Computed values

monoclinic TiMn₂Na₂Se₆ in C2/m, No. 12; r2SCAN; unit cell volume (Z = 2) 507.3 Å³
BaCa2O3 in P-3m1; r2SCAN; unit cell volume 96.77 Å³; number of atoms in the cell 6
Cs2NaRhI4Br2 in C2/m; MACE-MPA-0+D3(BJ) (machine-learned potential); cell volume V 757.7 Å³; number of atoms in the cell 20
orthorhombic TiSnBa₂O₆ in Amm2, No. 38; rigid-ion Morse (force field) (remark: doubtful); unit-cell volume (20 atoms) 268.8 Å³; volume per atom 13.44 Å³
monoclinic Ga₃CuO₆ in P2₁/m, No. 11; r2SCAN; cell volume (Z = 2) 208.4 Å³; volume per atom 10.42 Å³
tetragonal TiPbO₂S in P4/mmm, No. 123; MACE-MPA-0 (machine-learned potential); cell volume 78.26 Å³; number of formula units Z 1
monoclinic Ge₂BiSb₃Te₂Se₆ in Cm, No. 8; PBEsol; unit cell volume (28 atoms) 786.0 Å³
rhombohedral AlInS₃ in R3c, No. 161; WC; cell volume V (hexagonal axes) 578.5 Å³; number of formula units Z 6; volume per atom 19.28 Å³